Simulation summary

orthorhombic Sc$_2$MnRh$_3$ in Cmmm; r2SCAN+rVV10; net magnetic moment: 4.53 μB/formula unit
Fe2SbO6 in P21; DFT (r2SCAN); net magnetic moment: 0.00 μB/formula unit